DFT results

[r2SCAN] BiPO4 (space group P21/m): specific heat capacity at constant volume c_V (T = 298 K) = 0.339 kJ/(kg K)
[r2SCAN with HSE06 band edges] sillimanite (Al2SiO5), native oxygen interstitial (O_i), under the most favorable growth conditions for the defect: defect formation energy at the valence band maximum (q = +1) = 1.90 eV, defect formation energy at the valence band maximum (q = 0) = 3.54 eV, defect formation energy at the valence band maximum (q = -1) = 6.42 eV, defect formation energy at the valence band maximum (q = -2) = 9.94 eV
[r2SCAN] SrY3HfN5 (space group P2/m): total magnetic moment per atom = 0.00 Bohr magnetons per atom
[r2SCAN+rVV10] trigonal PtSe2 (0001) on monoclinic Ta2O5 (110), lattice match 2: d_min (film–substrate) = 2.82 Å, dipole-induced potential shift at the interface = -0.754 eV
[HSE06] ThS2Br2 (space group P-1): theoretical lowest direct bandgap = 3.18 eV, theoretical band gap with SOC = 3.16 eV, theoretical minimum direct band gap with spin-orbit coupling = 3.19 eV
[r2SCAN+rVV10] Ca6PtTe2 (space group P-62m): resistivity–mean free path product along the worst axis = 98.8 ×10⁻¹⁶ Ω m²
[r2SCAN] Sc3Rh2PdGa3 (space group P-62m): formation enthalpy = -0.90 eV atom⁻¹
[r2SCAN with HSE06 band edges] chalcopyrite CdSiAs2 (space group I-42d), native arsenic interstitial (As_i), under the most favorable growth conditions for the defect: energy of defect formation with the Fermi level at the gap centre = 2.77 eV
[PET-OMat-S (machine-learned potential)] MgZr3Ir2NiAl2 (space group Amm2): frequency of the lowest Γ-point optical mode (negative values denote imaginary frequencies) = 108.7 cm⁻¹
[HSE06] CuCdCl4 (space group C2/c): theoretical band gap E_g = 2.97 eV
[PBEsol] InGa3Al2Sb6 (space group C222): volume per atom = 29.7 Å³/atom
[vdW-DF-cx] NdRuCl (space group P-3m1): formation enthalpy = -1.12 eV atom⁻¹
[HSE06] RbNaAg2Cl4 (space group I222): theoretical band gap E_g = 2.84 eV
[PBEsol] BaCd4La (space group F-43m), in the BaMg4La lattice: DOS within ~0.2 eV of E_F = 0.794 states/eV per atom, unscreened plasma energy averaged over polarisation directions = 3.706 eV, bulk resistivity × MFP, directional mean = 17.51 10⁻¹⁶ Ω m²
[r2SCAN] Rb2ZnAlF7 (space group Imma): total magnetic moment per atom = 0.00 Bohr magnetons per atom
[r2SCAN] Ba2PdH4 (space group Pnma): effective mass of electrons = 0.95 mₑ
[r2SCAN] Na3Rh3TiS8 (space group R-3m): conduction-band effective mass parallel to the ab plane = 0.45 mₑ, conduction-band effective mass along c = 6.1 mₑ
[r2SCAN with HSE06 band edges] BaTeO3 (space group P21/m), substitutional fluorine on the oxygen site (FO), 2e (0.85, 0.25, 0.89), under optimal growth conditions for forming this defect: energy of defect formation with the Fermi level at the gap centre = 0.53 eV
[r2SCAN+SOC] GaAlSb2 (space group I-42d), holes (remark: The undoped crystal's own electrons and holes change the coefficient by 10 μV/K or more up to 10¹⁸ per cm³ at 900 K, and the second set's often at heavier doping and lower temperature too. Those values hang on the gap, and on giving electrons and holes the same relaxation time. r2SCAN usually makes a gap too narrow. HSE06 gives these bands a gap of 1.23 eV): thermopower at 900 K for a doping level of 1e+18 cm⁻³ = 474 uV/K, thermopower at 900 K for a doping level of 1e+19 cm⁻³ = 375 uV/K, thermopower at 900 K for a doping level of 1e+20 cm⁻³ = 196 uV/K, thermopower at 900 K for a doping level of 1e+21 cm⁻³ = 80 uV/K
[HSE06] LaGaSe2 (space group P21), under biaxial strain of +2% in the (001) plane: frequency of the lowest Γ-point optical mode (negative values denote imaginary frequencies) = 55.67 cm⁻¹
[SevenNet-0 (machine-learned potential)] TaHfVN3 (space group P-6): frequency of the lowest Γ-point optical mode (negative values denote imaginary frequencies) = 71.91 cm⁻¹
[r2SCAN+rVV10 with HSE06 band edges] TaOI2 (space group C2/m), S on O's site, in equilibrium with the phases into which the crystal would decompose: defect formation energy at the valence band maximum (q = 0) = 2.22 eV, defect formation energy at the valence band maximum (q = -1) = 3.81 eV, defect formation energy at the valence band maximum (q = -2) = 5.99 eV
[r2SCAN+rVV10] spinel ZnSc2Se4: total magnetic moment per atom = 0.00 Bohr magnetons per atom
[HSE06] NaLi2CuBr4 (space group I-42m), vacancy on the lithium sublattice (VLi) (remark: further charges may be stable): (0/-1) thermodynamic transition level above the valence band edge = 0.60 eV, (0/-1) thermodynamic transition level below the conduction band edge = 3.43 eV
[r2SCAN] PtAgSn2 (space group P-3m1): ħω_p (intraband, unscreened) = 6.38 eV, lowest unscreened intraband plasma energy over electric-field directions = 5.10 eV, ħω of the lowest plasmon = 12.94 eV, −ε′/ε″ (633 nm) = 0.79, solar absorptance at zero transmittance = 29 %, VLT (10 nm film) = 25 %
[r2SCAN+rVV10] tetragonal V3B2 (100) on monoclinic LaTaO4 (100), lattice match 2: d_min (film–substrate) = 1.92 Å, dipole-induced potential shift at the interface = 1.07 eV
[r2SCAN] YLuAl2O6 (space group P-3m1): strong-absorption onset (α = 10 μm⁻¹) = 5.814 eV, reflectance at 589 nm = 9.857 %, index of refraction at 589 nm = 1.915, imaginary refractive index (589 nm) = 0.000, index of refraction at 193 nm = 2.417, imaginary refractive index (193 nm) = 0.351
[r2SCAN] TiSe (space group Pnma): Ti 3d PDOS at E_F (states/eV/Ti atom) = 0.45, Se 4p PDOS at E_F (states/eV/Se atom) = 0.043
[r2SCAN+rVV10] W2MoCrN4 (space group P-6m2): DOS within ~0.2 eV of E_F = 0.481 states/eV per atom
[r2SCAN+rVV10] Y2SbAs (space group P63/mmc): theoretical band gap E_g = 0.00 eV
[r2SCAN+U] denningite-type CuMnTe4O10: K_0 = 54 GPa
[r2SCAN] B2 CuZn: formation enthalpy = -0.11 eV atom⁻¹; vs measured: formation enthalpy -23.45 kJ/mol (β′, 298 K)